Simulation summary

formula, symmetry, system, theory, mean outward shift of the defect site's first shell of neighbours [Å], largest shift of a host atom [Å]
scandium zirconium indium nitride ScZr₂InN, P4/mmm, "neutral V_N defect, 30-atom simulation cell", r²SCAN, -0.009, 0.062